Computed values

formula & symmetry & system & functional & harmonic heat capacity at 298 K by a learned potential [J/(mol K)] & experimental value \\
\hline
Co3O5Te & P-1 & - & PET-OMat, harmonic, at constant volume, on a structure that the potential relaxed and DFT didn't & 186.3 & - \\
BaCu3SbO5 & P2221 & - & PET-MAD, harmonic, at constant volume, on a structure that the potential relaxed and DFT didn't & 202 & - \\
Ca2Sc2O5 (calcium scandium oxide) & Cmcm & - & PET-MAD, harmonic, at constant volume, on a structure that the potential relaxed and DFT didn't & 179.1 & - \\
Ag2CuAsO4 & P1 & - & a learned potential, harmonic, at constant volume, without any electrons' part, on a structure that the potential relaxed and DFT didn't & 160.0 & - \\
intermetallic MnAu6Zn & C2/m & - & PET-OMat, harmonic, at constant volume, on a structure that the potential relaxed and DFT didn't & 196.0 & - \\
PtGa2SiS6 & P-1 & - & PET-MAD, harmonic, at constant volume, on a structure that the potential relaxed and DFT didn't & 217 & - \\
La2PdS5 (lanthanum palladium sulfide) & Pc & - & PET-MAD, harmonic, at constant volume, on a structure that the potential relaxed and DFT didn't & 183.2 & - \\
monocalcium aluminate (CaAl2O4) & P21/m & element: Ca & a learned potential, harmonic, at constant volume, without any electrons' part, on a structure that the potential relaxed and DFT didn't & 118.3 & CaAl2O4 (P21/c): heat capacity = 120.8 J/(mol K) (298.15 K) \\
In2Mo2O9 (indium molybdenum oxide) & P21/m & - & PET-MAD, harmonic, at constant volume, on a structure that the potential relaxed and DFT didn't & 243 & - \\
BaSrGa2Se5 (barium strontium gallium selenide) & Pbca & - & PET-MAD, harmonic, at constant volume, on a structure that the potential relaxed and DFT didn't & 215.1 & - \\
CaBa3GeN4 & P212121 & - & PET-MAD, harmonic, at constant volume, on a structure that the potential relaxed and DFT didn't & 189.9 & - \\
RhZn3Sb3 (rhodium zinc antimonide) & P21/m & - & PET-MAD, harmonic, at constant volume, on a structure that the potential relaxed and DFT didn't & 169.4 & - \\